{"formula": "Ru3B", "sg": "#63", "xc": "r2SCAN", "energy above the convex hull [meV/atom]": 58, "E_coh per atom [eV/atom]": 6.39, "total density of states (TDOS) at E_F [per eV per atom]": 0.78, "bare electronic specific heat coefficient γ [mJ/(mol K²)]": 7.32, "density ρ [g/cc]": 11.2}
{"formula": "AuAg3La4", "sg": "#25", "xc": "r2SCAN", "energy above the convex hull [meV/atom]": 9, "E_coh per atom [eV/atom]": 3.89, "total density of states (TDOS) at E_F [per eV per atom]": 0.70, "bare electronic specific heat coefficient γ [mJ/(mol K²)]": 13.20, "density ρ [g/cc]": 7.84, "formation energy with SOC [eV/atom]": -0.427}
{"formula": "La2ZnIn2", "sg": "C2/m", "xc": "r2SCAN", "energy above the convex hull [meV/atom]": 26, "E_coh per atom [eV/atom]": 3.42, "total density of states (TDOS) at E_F [per eV per atom]": 0.50, "bare electronic specific heat coefficient γ [mJ/(mol K²)]": 5.85, "density ρ [g/cc]": 6.72}
{"formula": "Cr3Se2S2", "sg": "C2/m", "xc": "r2SCAN", "energy above the convex hull [meV/atom]": 16, "E_coh per atom [eV/atom]": 3.97, "total density of states (TDOS) at E_F [per eV per atom]": 0.20, "bare electronic specific heat coefficient γ [mJ/(mol K²)]": 3.22, "density ρ [g/cc]": 4.86}
{"formula": "Cu3Ca4Ge", "sg": "#25", "xc": "r2SCAN", "energy above the convex hull [meV/atom]": 77, "E_coh per atom [eV/atom]": 3.25, "total density of states (TDOS) at E_F [per eV per atom]": 0.51, "bare electronic specific heat coefficient γ [mJ/(mol K²)]": 9.60, "density ρ [g/cc]": 3.64}
{"formula": "GaRh2YGe", "sg": "#107", "xc": "r2SCAN", "energy above the convex hull [meV/atom]": 0.0, "E_coh per atom [eV/atom]": 5.29, "total density of states (TDOS) at E_F [per eV per atom]": 0.36, "bare electronic specific heat coefficient γ [mJ/(mol K²)]": 4.20, "density ρ [g/cc]": 8.29}
{"formula": "Pd8TaTi2", "sg": "#12", "xc": "r2SCAN", "energy above the convex hull [meV/atom]": 54, "E_coh per atom [eV/atom]": 5.11, "total density of states (TDOS) at E_F [per eV per atom]": 0.46, "bare electronic specific heat coefficient γ [mJ/(mol K²)]": 12.0, "density ρ [g/cc]": 11.25, "formation energy with SOC [eV/atom]": -0.548}
{"formula": "ordered Ba0.75Sr0.25Pd2", "sg": "#160", "xc": "r2SCAN", "energy above the convex hull [meV/atom]": 7, "E_coh per atom [eV/atom]": 4.04, "total density of states (TDOS) at E_F [per eV per atom]": 0.28, "bare electronic specific heat coefficient γ [mJ/(mol K²)]": 1.98, "density ρ [g/cc]": 8.84}
{"formula": "Nb4CoTe4", "sg": "#55", "xc": "r2SCAN+rVV10", "energy above the convex hull [meV/atom]": 0.0, "E_coh per atom [eV/atom]": 5.16, "total density of states (TDOS) at E_F [per eV per atom]": 0.48, "bare electronic specific heat coefficient γ [mJ/(mol K²)]": 10.17, "density ρ [g/cc]": 6.68, "formation energy with SOC [eV/atom]": -0.481}
{"formula": "HfGeTe", "sg": "P4/nmm", "xc": "r2SCAN+rVV10", "energy above the convex hull [meV/atom]": 14, "E_coh per atom [eV/atom]": 5.18, "total density of states (TDOS) at E_F [per eV per atom]": 0.12, "bare electronic specific heat coefficient γ [mJ/(mol K²)]": 0.84, "density ρ [g/cc]": 9.92, "formation energy with SOC [eV/atom]": -0.760, "experiment": "density = 9.88 g/cm³ (tetragonal, X-ray density)"}
{"formula": "Mg3Pt12Ge", "sg": "P4/mmm", "xc": "r2SCAN", "energy above the convex hull [meV/atom]": 21, "E_coh per atom [eV/atom]": 5.36, "total density of states (TDOS) at E_F [per eV per atom]": 0.82, "bare electronic specific heat coefficient γ [mJ/(mol K²)]": 30.7, "density ρ [g/cc]": 17.04, "formation energy with SOC [eV/atom]": -0.502}
{"formula": "Nb5S8", "sg": "#12", "xc": "r2SCAN+rVV10", "energy above the convex hull [meV/atom]": 40, "E_coh per atom [eV/atom]": 5.80, "total density of states (TDOS) at E_F [per eV per atom]": 0.26, "bare electronic specific heat coefficient γ [mJ/(mol K²)]": 8.1, "density ρ [g/cc]": 5.05}
{"formula": "Ga2In6Mg3", "sg": "#139", "xc": "r2SCAN", "energy above the convex hull [meV/atom]": 82, "E_coh per atom [eV/atom]": 2.32, "total density of states (TDOS) at E_F [per eV per atom]": 0.31, "bare electronic specific heat coefficient γ [mJ/(mol K²)]": 8.0, "density ρ [g/cc]": 5.59}
{"formula": "Al3CrLa2", "sg": "#194", "xc": "r2SCAN", "energy above the convex hull [meV/atom]": 36, "E_coh per atom [eV/atom]": 4.08, "total density of states (TDOS) at E_F [per eV per atom]": 0.32, "bare electronic specific heat coefficient γ [mJ/(mol K²)]": 4.44, "density ρ [g/cc]": 5.06}
{"formula": "InPtSb", "sg": "#129", "xc": "r2SCAN", "energy above the convex hull [meV/atom]": 138, "E_coh per atom [eV/atom]": 3.97, "total density of states (TDOS) at E_F [per eV per atom]": 0.45, "bare electronic specific heat coefficient γ [mJ/(mol K²)]": 3.18, "density ρ [g/cc]": 10.52, "formation energy with SOC [eV/atom]": -0.414}
{"formula": "PdRh3Sr2Ge4", "sg": "#115", "xc": "r2SCAN", "energy above the convex hull [meV/atom]": 97, "E_coh per atom [eV/atom]": 4.68, "total density of states (TDOS) at E_F [per eV per atom]": 0.74, "bare electronic specific heat coefficient γ [mJ/(mol K²)]": 17.4, "density ρ [g/cc]": 7.70}